Ccce AuSn4(010) on P4/nmm LaSF(001) by r2SCAN+rVV10 -> shortest nearest-neighbor distance across the interface 2.48 angstrom, dipole-induced potential shift at the interface -0.382 eV
triclinic copper phosphide CuP₁₅ in #2 by r2SCAN+rVV10 -> E above hull 30 meV/atom, energy of cohesion 3.60 eV per atom, D_calc 2.79 g cm⁻³
A15 AuTa₃, -1% biaxial strain in the (001) plane by DFT-PBEsol -> lowest ω_opt(Γ) (< 0 if imaginary) 72.43 cm⁻¹
SnGe2Si2 in Imm2 by DFT-r2SCAN -> volume 23.9 Å³ per atom
trigonal Pb₂Rb₂Ge₂O₇ in #164 by DFT-HSE06 -> calculated Eg^dir 4.46 eV, calculated SOC-corrected band gap 4.21 eV, calculated minimum direct band gap with spin-orbit coupling 4.39 eV
tetragonal barium rhodium gold germanide Ba₂RhAuGe in #129 by DFT-r2SCAN -> electronic density of states N(EF) with SO coupling 0.69 per eV per atom
NaTlMoBr6 in P-31c by r2SCAN+U+rVV10 -> TN 453 K, T_ord (mean field) 692 K, Weiss temperature θW 618 K, magnon band width 263 meV, maximum magnon velocity 32 km s⁻¹
orthorhombic Hf₃Cu₈ intermetallic in #62 by DFT-r2SCAN -> plasma frequency ωp 1.79 eV, Fermi-surface rms average of vF 1.75 ×10⁵ m/s, ρ0λ product 29.5 ×10⁻¹⁶ Ω m², ωp,min 1.72 eV, maximum Drude plasma frequency 1.84 eV, ρλ product along the best axis 28.2 ×10⁻¹⁶ Ω m²
hexagonal ordered Ta₀.₅Nb₀.₅S₂ in #187 by DFT-HSE06 -> largest unsigned sphere-projected magnetic moment among niobium sites 0.53 Bohr magnetons, largest unsigned sphere-projected magnetic moment among tantalum sites 0.37 Bohr magnetons
monoclinic C₆H₈N₂O₃S in #14 by r2SCAN with spin–orbit coupling -> spin-orbit-induced spin splitting in the valence band 0.00 meV, valence-band linear Rashba/Dresselhaus spin-splitting coefficient 0.00 eV Å, conduction-band spin splitting 0.00 meV, CB spin-splitting coefficient α 0.00 eV Å
monoclinic rubidium bismuth neptunium telluride Rb₃Bi₂NpTe₆ in #12 by r2SCAN+rVV10 shifted to the HSE06 gap -> long-wavelength refractive index 2.79, high-frequency dielectric constant 7.80, real part of the complex refractive index at 589 nm 3.17, optical birefringence (λ → ∞) 0.249, double refraction for 589 nm light 0.414, threshold energy for direct absorption of 1 per micrometer 2.60 eV
trigonal HgNpS₂O₈ in #164 by r2SCAN+rVV10 -> E above hull 60 meV/atom, energy of cohesion 4.67 eV per atom, D_calc 5.09 g cm⁻³, energy of formation including the spin-orbit interaction -1.775 eV per atom
monoclinic silver gold telluride AgAuTe in #12 by r2SCAN+rVV10 -> CIELAB lightness 70, a* coordinate in CIELAB color space -1, CIE 1976 b* coordinate -2, C* 2
rhombohedral CsLaSeTe in #160 by DFT-HSE06 -> second-order elastic constant C33 49.60 GPa, second-order elastic constant C44 16.59 GPa, Poisson's ratio (Hill) 0.261, polycrystalline longitudinal sound velocity 3.187 km s⁻¹, transverse wave speed cT in a polycrystalline solid 1.813 km s⁻¹, Debye characteristic temperature from elastic data 175.7 K
orthorhombic Si₃CSn₂ in #44 by DFT-HSE06 -> average DOS within approximately ±0.2 eV of the Fermi level 0.058 states/eV per atom, arithmetic mean of the Voigt and Reuss shear moduli 53.34 GPa, E_VRH 133.7 GPa, Poisson's ratio (Hill) 0.253, Vickers hardness HV from an empirical formula 8.054 GPa, polycrystalline longitudinal sound velocity 5.986 km s⁻¹
monoclinic Sr₃Br₅Cl in #10 by r2SCAN+rVV10 -> electron effective mass along the b axis 0.35 m0, electron effective mass me* at 32° to [10−1] 0.40 m0, electron effective mass me* at 22° to [101] 0.43 m0